| crystal | space group | functional | result |
|---|---|---|---|
| NH4CuSO3 | R-3, #148 | r2SCAN+U | cell volume V (hexagonal axes) 589.8 Å³; number of formula units Z 6 |
| TaGeSe2 | P-6m2, #187 | HISS | cell volume V (Z = 1) 86.92 Å³ |